ErCuGe [P63mc]; r2SCAN meta-GGA; DOS(EF) 0.12 per eV per atom
Ag₂GeTe₄ [I4̄2m, #121]; r2SCAN+rVV10; DOS(EF) 0.77 per eV per atom
Ti-Fe-Ga compound TiFe₆Ga₆ [Immm, #71]; r2SCAN meta-GGA; DOS(EF) 0.42 per eV per atom
Y8Cu2S [C2/m]; r2SCAN meta-GGA; DOS(EF) 0.74 per eV per atom
Ba2GaZrSe5 [Cmc21]; r2SCAN+rVV10; DOS(EF) 0.23 per eV per atom
Ti4Cu2N [Fd-3m]; r2SCAN meta-GGA; DOS(EF) 0.55 per eV per atom
Cr-Mn-Ru compound Cr₂MnRu [P4mm, #99]; r2SCAN meta-GGA; DOS(EF) 0.33 per eV per atom
Ti₄C₃S [P6₃/mmc, #194]; r2SCAN meta-GGA; DOS(EF) 0.20 per eV per atom
VSeS [R3̄m, #166]; r2SCAN+rVV10; DOS(EF) 0.32 per eV per atom
BaCuSi (barium copper silicide) [P2₁3, #198]; r2SCAN meta-GGA; DOS(EF) 0.45 per eV per atom
RbAgHgCl₅ (rubidium silver mercury chloride) [C2/c, #15]; r2SCAN+rVV10; DOS(EF) 0.074 per eV per atom
Sr8Bi5Se [I-4]; r2SCAN+rVV10; DOS(EF) 0.51 per eV per atom
V-Ga-Al compound V₄Ga₃Al₂ [C2/m, #12]; r2SCAN meta-GGA; DOS(EF) 0.29 per eV per atom
Yb-Mn-Sn compound Yb₄Mn₂Sn₅ [C2/m, #12]; r2SCAN meta-GGA; DOS(EF) 0.72 per eV per atom
EuVF₆ (europium vanadium fluoride) [R3̄, #148]; r2SCAN+U; DOS(EF) 0.61 per eV per atom
Ca-Cu-Zn compound Ca₃Cu₂Zn₃ [Cmcm, #63]; r2SCAN meta-GGA; DOS(EF) 0.64 per eV per atom
Sc₂TlP (scandium thallium phosphide) [R3̄m, #166]; r2SCAN meta-GGA; DOS(EF) 0.53 per eV per atom
Y-Pd-Al compound YPdAl [P2₁/m, #11]; r2SCAN meta-GGA; DOS(EF) 0.51 per eV per atom
Y-Ni-Rh compound YNi₄Rh [Cmmm, #65]; r2SCAN meta-GGA; DOS(EF) 0.84 per eV per atom
La-Ni-Ga compound La₃Ni₇Ga₂ [R3̄m, #166]; r2SCAN meta-GGA; DOS(EF) 0.46 per eV per atom
Hf-Ni compound Hf₈Ni₂₁ [P1̄, #2]; r2SCAN meta-GGA; DOS(EF) 0.64 per eV per atom
Th₆C₃N₂H [C2/m, #12]; r2SCAN meta-GGA; DOS(EF) 0.42 per eV per atom
Ni₆AlB₂ (nickel aluminum boride) [Immm, #71]; r2SCAN meta-GGA; DOS(EF) 0.41 per eV per atom
Li-Pt-Cd-Ga compound LiPt₂CdGa₂ [P3̄m1, #164]; r2SCAN meta-GGA; DOS(EF) 0.27 per eV per atom
CuTi₅S₁₀ (copper titanium sulfide) [P1̄, #2]; r2SCAN meta-GGA; DOS(EF) 0.37 per eV per atom
Mn-Cu-Zn compound MnCu₁₂Zn₃ [P4/mmm, #123]; r2SCAN meta-GGA; DOS(EF) 0.30 per eV per atom
LaPtGe₂ (lanthanum platinum germanide) [Immm, #71]; r2SCAN meta-GGA; DOS(EF) 0.31 per eV per atom
Sr-Mg-Ga compound Sr₆MgGa₂ [Immm, #71]; r2SCAN meta-GGA; DOS(EF) 0.63 per eV per atom
ordered Mg₀.₂Zn₀.₈Pt₃ [P4/mmm, #123]; r2SCAN meta-GGA; DOS(EF) 0.91 per eV per atom
Ta₄NbGeB₂ [I4/mcm, #140]; r2SCAN meta-GGA; DOS(EF) 0.29 per eV per atom
orthorhombic perovskite EuNbO₃; r2SCAN meta-GGA; DOS(EF) 0.33 per eV per atom
HfZr₂NiCu₂In₃ [Amm2, #38]; r2SCAN meta-GGA; DOS(EF) 0.41 per eV per atom